Simulation summary

MgTi2Mo [#123]
functional: r2SCAN
unit cell volume: 70.93 Å³
number of atoms in the cell: 4

SrIn2As2 [#194]
functional: PET-OMAD-S (machine-learned potential)
unit cell volume: 278.6 Å³
number of formula units Z: 2

Zr2GeAs [#63]
functional: r2SCAN
cell volume V: 313.6 Å³
number of atoms in the cell: 16
volume per atom: 19.60 Å³

LaMgPdSi2 [#119]
functional: r2SCAN+rVV10
cell volume V (10 atoms): 191.6 Å³
volume per atom: 19.16 Å³

LaSeCl [P63/mmc]
functional: HSEsol
cell volume (Z = 2): 145.3 Å³

α-trifluoramine [#62]
functional: r2SCAN+rVV10
cell volume (16 atoms): 206.6 Å³

MnPt2Sn [#225]
functional: OFR2
volume of the conventional unit cell: 259.2 Å³
number of atoms in the cell: 16

caustic soda [#87]
functional: PBE
cell volume V (Z = 8): 352.8 Å³

La2MgCoZn [#123]
functional: r2SCAN
unit-cell volume: 131.2 Å³
number of formula units Z: 1

tantalum monoarsenide [#62]
functional: MS-PBEl
volume of the conventional unit cell: 139.4 Å³
number of formula units Z: 4

orthorhombic Bi2Se3 [Pnma]
functional: r2SCAN+D4
unit cell volume: 575.2 Å³
number of atoms in the cell: 20

Cs2Rb2HgBi2 [R-3m]
functional: r2SCAN+SOC
unit-cell volume (hexagonal axes): 1154 Å³
number of formula units Z: 3

Hg2ZnTe3 [#9]
functional: r2SCAN
volume of the conventional unit cell (Z = 4): 790.6 Å³

Ti8Si7Ge [Fmmm]
functional: PBEsol
volume of the unit cell: 915.0 Å³
number of formula units Z: 4
volume per atom: 14.30 Å³

ZnHf23N12 [#25]
functional: r2SCAN
unit-cell volume: 551.5 Å³
number of formula units Z: 1

CaTa2O4 [Pbcm]
functional: HSE06
unit cell volume (28 atoms): 348.9 Å³

Ba2GaNbO6 [P4/mmm]
functional: PBEsol
cell volume: 130.8 Å³
number of formula units Z: 1

SiSn [#160]
functional: GFN1-xTB (tight binding)
volume of the conventional unit cell (hexagonal axes): 823.9 Å³
number of formula units Z: 15

Fr2RbLuF6 [#225]
functional: HSE06
unit cell volume: 919.8 Å³
number of formula units Z: 4

SrMgNi2Si2 [#164]
functional: PBEsol
cell volume V: 103.0 Å³
number of atoms in the cell: 6

AgCd4Te5 [#44]
functional: PBE
cell volume V: 706.4 Å³
number of atoms in the cell: 20
volume per atom: 35.32 Å³

NaAsF4 [#14]
functional: r2SCAN+rVV10
unit-cell volume (Z = 4): 350.4 Å³

ZrHf5N6 [C2/m]
functional: AM05
unit cell volume (24 atoms): 275.6 Å³
volume per atom: 11.48 Å³

K2EuWO4(PO4) [#73]
functional: r2SCAN
unit cell volume (Z = 8): 1705 Å³
volume per atom: 16.39 Å³